formula	space group	theory	site moments (Cm) [μB]
Cs2NaCmCl6	Fm-3m	r2SCAN+rVV10	6.65